Simulation summary

[r²SCAN] Ir4TbB4 (P42/n, tetragonal): volume = 12.7 Å^3/atom
[r²SCAN] CsRu2As2 (I4/mmm), (001) surface: E_vac − E_F = 1.00 eV